Calculations on Ir on Si(110) with PBEsol line-up and work functions (HSE06 valence edge cancels) yield a FLP factor S of 0.10.